Calculated properties

With HSE06+D3(BJ), we obtain for CuSe (Pmmn) (remark: doubtful) an average Fermi velocity of 6.111 10⁵ m/s.

With r²SCAN, we obtain for SiTi3 (Pm-3m) (remark: doubtful) an average Fermi velocity of 2.229 10⁵ m/s.

Calculations on AgGa2Ge (P4/mmm) with WC (remark: doubtful) yield an average Fermi velocity of 11.45 10⁵ m/s.

Calculations on BiIn (P4/nmm) (+1.6% biaxial strain in the (001) plane) with WC yield an average Fermi velocity of 6.714 10⁵ m/s.

With HSEsol, we obtain for TiTaNbRh (F-43m) (remark: doubtful) an average Fermi velocity of 3.292 10⁵ m/s.

Calculations on S (Pm-3m) (at 1.5 GPa) with rSCAN (remark: doubtful) yield an average Fermi velocity of 15.44 10⁵ m/s.

With optB88-vdW, we obtain for MoNb2Zn (P4/mmm) (-2.25% uniaxial strain along [110]) (remark: doubtful) an average Fermi velocity of 4.129 10⁵ m/s.

Calculations on PdRuSc2 (P4/mmm) (on the lattice of Sc2RuNi) with HSE (remark: doubtful) yield an average Fermi velocity of 7.130 10⁵ m/s.

With DFT-LDA, we obtain for Cu2WZn (P4/mmm) (remark: doubtful) an average Fermi velocity of 6.377 10⁵ m/s.

Calculations on Br2La (R3m) (+1.2% biaxial strain in the (0001) plane) with vdW-DF3-opt1 yield an average Fermi velocity of 1.076 10⁵ m/s, an energy difference ΔE with respect to the unstrained lattice of 1.566 meV/atom and a direction-averaged in-plane stress σip (positive for tension) of 0.630 GPa.

With HSEsol, we obtain for SnTi3 (Pm-3m) (remark: doubtful) an average Fermi velocity of 2.204 10⁵ m/s.

With HSE, we obtain for Au3Ru (Pm-3m) an average Fermi velocity of 3.639 10⁵ m/s.

With r²SCAN, we obtain for α-Co (P63/mmc) (-2% uniaxial strain along [1-100]) (remark: doubtful) an average Fermi velocity of 3.664 10⁵ m/s.

With optB88-vdW, we obtain for MoTaW2 (Fm-3m) an average Fermi velocity of 7.628 10⁵ m/s, a Hill shear modulus of 110.4 GPa, a Hill-averaged Young's modulus of 291.1 GPa, an elastic constant C11 of 437.3 GPa, an elastic constant C12 of 182.3 GPa and an elastic constant C44 of 100.3 GPa.